With DFT (PBEsol), we obtain for CaAl2P2 [P63/mmc] a unit-cell volume of 209.6 Å³, a number of atoms in the cell of 10 and a volume per atom of 20.96 Å³.

With MACE-MPA-0 (machine-learned potential), we obtain for In4Al4As7Sb [Pm] a unit-cell volume (16 atoms) of 431.8 Å³ and a volume per atom of 26.99 Å³.